We ran r2SCAN+rVV10 on GeI$_3$Na (space group R3c, rhombohedral) and found that its magnetic moment is 0.00 μB/atom.

We ran r2SCAN on Fe$_2$K$_3$S$_4$ (space group P2$_1$/m, monoclinic) and found that its magnetic moment is 0.00 μB/atom.

When Ni$_2$Sb$_2$ZnZr (space group I$\bar{4}$2d, tetragonal) is calculated with PBE, the magnetic moment is 0.00 μB/atom.

We ran r2SCAN+rVV10 on ClFe$_2$SbSe$_4$ (space group C2/c, monoclinic) and found that its magnetic moment is 0.00 μB/atom.

We ran r2SCAN on MoSnTi (space group Pnma, orthorhombic) and found that its magnetic moment is 0.00 μB/atom.

We ran r2SCAN on disodium selenate (space group Fddd, orthorhombic) and found that its magnetic moment is 0.00 μB/atom.

When AgAuSe (space group Pnma, orthorhombic) is calculated with r2SCAN+rVV10, the magnetic moment is 0.00 μB/atom.

We ran r2SCAN+rVV10 on EuInLiS$_3$ (space group Cmcm, orthorhombic) (remark: the magnetic order is undecided) and found that its magnetic moment is 1.17 μB/atom.

We ran r2SCAN+D4 on lutetium oxide chloride (space group R$\bar{3}$m, rhombohedral) and found that its magnetic moment is 0.00 μB/atom.

We ran HSE06 on CuMnO$_6$Te (space group P4$_2$nm, tetragonal) and found that its magnetic moment is 0.22 μB/atom.

When SrRe2Si2 (space group I4/mmm) is calculated with r2SCAN, the magnetic moment is 0.00 μB/atom.

When Ba$_2$O$_6$PoTi (space group R3, rhombohedral) is calculated with r2SCAN+rVV10, the magnetic moment is 0.00 μB/atom.

When ClHgLuSe$_2$ (space group C2/m, monoclinic) is calculated with PBE, the magnetic moment is 0.00 μB/atom.

When BaCs$_4$Sb$_2$ (space group R3m, rhombohedral) is calculated with r2SCAN, the magnetic moment is 0.00 μB/atom.

We ran r2SCAN on Eu$_3$Pd$_4$Si$_4$ (space group Immm, orthorhombic) and found that its magnetic moment is 0.00 μB/atom.

We ran r2SCAN on Sr2ScReO6 (space group Fm-3m) (remark: doubtful) and found that its magnetic moment is 0.20 μB/atom.